Compound & Space group & Functional & Result \\
\hline
PtFe$_2$CrN & P4/mmm, no. 123 & r²SCAN+SOC & Cr orbital moment for magnetization along the c axis 0.027 Bohr magnetons; Pt orbital moment for magnetization along the c axis 0.069 Bohr magnetons \\
ordered Al$_{0.5}$Ga$_{0.5}$Br$_3$ & Fm$\bar{3}$m, no. 225 & LAK & E$_{form}$ -0.8 eV/atom \\
PdSi/Si(111) interface, with interfacial Li & - & DFT-r2SCAN & areal energy density of the interface 0.52 J m⁻² \\
LuLi$_3$Br$_6$ & C2, no. 5 & DFT-r2SCAN & ρ 4.30 g/cm3; decomposition energy ΔE$_d$ (compound minus competing phases) 6 meV atom⁻¹; cohesive energy per atom 3.58 eV/atom \\